Au₄In₂Ga in Cmcm, #63 by DFT-r2SCAN => energy above the ground-state hull 100 meV atom⁻¹, E_coh 3.17 eV atom⁻¹, density of states at the Fermi energy 0.33 per eV per atom, Sommerfeld constant without mass enhancement 5.46 mJ/(mol K²), theoretical density 11.62 g cm⁻³, E_form (SOC) -0.133 eV atom⁻¹
V₂Rh₉Pt in P4/mmm, #123 by DFT-r2SCAN => energy above the ground-state hull 17 meV atom⁻¹, E_coh 5.63 eV atom⁻¹, density of states at the Fermi energy 0.84 per eV per atom, Sommerfeld constant without mass enhancement 23.9 mJ/(mol K²), theoretical density 12.38 g cm⁻³, E_form (SOC) -0.294 eV atom⁻¹
Y₃Cu₉Zn₂ in Immm, #71 by DFT-r2SCAN => energy above the ground-state hull 33 meV atom⁻¹, E_coh 3.82 eV atom⁻¹, density of states at the Fermi energy 0.52 per eV per atom, Sommerfeld constant without mass enhancement 17.4 mJ/(mol K²), theoretical density 7.28 g cm⁻³
MnFe₁₄Ir in Cmmm, #65 by DFT-r2SCAN => energy above the ground-state hull 40 meV atom⁻¹, E_coh 4.75 eV atom⁻¹, density of states at the Fermi energy 0.57 per eV per atom, Sommerfeld constant without mass enhancement 21.6 mJ/(mol K²), theoretical density 8.76 g cm⁻³, E_form (SOC) -0.023 eV atom⁻¹
Mg₄InBi in P4/mmm, #123 by DFT-r2SCAN => energy above the ground-state hull 13 meV atom⁻¹, E_coh 2.11 eV atom⁻¹, density of states at the Fermi energy 0.08 per eV per atom, Sommerfeld constant without mass enhancement 1.08 mJ/(mol K²), theoretical density 4.35 g cm⁻³, E_form (SOC) -0.180 eV atom⁻¹
Sc₄Rh₃Au in P4/mmm, #123 by DFT-r2SCAN => energy above the ground-state hull 15 meV atom⁻¹, E_coh 5.49 eV atom⁻¹, density of states at the Fermi energy 0.38 per eV per atom, Sommerfeld constant without mass enhancement 7.12 mJ/(mol K²), theoretical density 8.24 g cm⁻³, E_form (SOC) -1.011 eV atom⁻¹
IrPd₁₂Pt₃ in P4/mmm, #123 by DFT-r2SCAN => energy above the ground-state hull 42 meV atom⁻¹, E_coh 4.56 eV atom⁻¹, density of states at the Fermi energy 1.52 per eV per atom, Sommerfeld constant without mass enhancement 57.3 mJ/(mol K²), theoretical density 14.3 g cm⁻³, E_form (SOC) 0.011 eV atom⁻¹
Ta₄Ru₅Al in P4/mmm, #123 by DFT-r2SCAN => energy above the ground-state hull 86 meV atom⁻¹, E_coh 7.19 eV atom⁻¹, density of states at the Fermi energy 0.61 per eV per atom, Sommerfeld constant without mass enhancement 14.3 mJ/(mol K²), theoretical density 13.66 g cm⁻³, E_form (SOC) -0.513 eV atom⁻¹